Simulation summary

formula & space group & functional & mean interband ε2 from 800 to 2500 nm \\
\hline
W2C & Pbcn & r2SCAN & 50 \\
TmPtSi & Pnma & r2SCAN & 21 \\
BaMgPtGe$_2$ & I$\bar{4}$m2 & r2SCAN & 18 \\
HfNb$_4$Sb$_4$ & I4/m & r2SCAN & 33 \\
La$_2$IrSn & P2$_1$/m & r2SCAN & 33 \\
Ba2PdAg & Fm-3m & r2SCAN & 0.66 \\
MoCrGaC & P$\bar{6}$m2 & r2SCAN & 35 \\
MgHfSb & P4/nmm & r2SCAN & 3.7 \\
UFeSi & Pnma & r2SCAN & 42 \\
Ba3Pt3Zn & Cmcm & r2SCAN & 27 \\
AcCdSi & Imma & r2SCAN & 23 \\
LaAcSn$_6$ & P4/mmm & r2SCAN & 43 \\